Calculated properties

At the DFT (r2SCAN) level, HfPt6In (space group Fm-3m) shows a cell volume V of 514.6 Å³ and a number of atoms in the cell of 32.
According to DFT (r2SCAN), SrCa2(CO3)3 (space group P31c) has a cell volume of 389.1 Å³, a number of atoms in the cell of 30 and a volume per atom of 12.97 Å³.
According to DFT (r2SCAN), Co6CuAg (space group Pmm2) has a unit cell volume (8 atoms) of 93.93 Å³.
At the PET-OMAD-S (machine-learned potential) level, Al4N3As (space group R-3m) shows a volume of the conventional unit cell (hexagonal axes, Z = 3) of 253.0 Å³.
At the DFT (PBE) level, Ga3PAs2 (space group P3m1) shows a cell volume of 138.3 Å³ and a number of formula units Z of 1.
At the DFT-LDA level, MgSbTe2Cl (space group C2/m) shows a unit-cell volume of 576.4 Å³ and a number of formula units Z of 4.
At the DFT (PBEsol) level, K2Ca2I5Br (space group Amm2) shows a unit cell volume of 750.6 Å³ and a number of formula units Z of 2.
According to DFT (r2SCAN), CaMg9Si10As20 (space group P21) has a volume of the unit cell of 1903 Å³, a number of formula units Z of 2 and a volume per atom of 23.79 Å³.
At the SevenNet-0 (machine-learned potential) level, Rb4AuH3 (space group Fmmm) shows a volume of the conventional unit cell of 2170 Å³, a number of atoms in the cell of 64 and a volume per atom of 33.90 Å³.
According to vdW-DF2, Mg3Zn2S3Se2 (space group Cm) has a unit cell volume of 487.0 Å³, a number of formula units Z of 2 and a volume per atom of 24.35 Å³.
At the PBE+U level, K3Ni2F7 (space group I4/mmm) shows a cell volume V of 352.3 Å³, a number of formula units Z of 2 and a volume per atom of 14.68 Å³.
At the hybrid DFT (HSE06) level, ordered CdS0.25Se0.25Te0.5 (space group R3m) shows a unit cell volume (hexagonal axes) of 747.0 Å³ and a number of atoms in the cell of 24.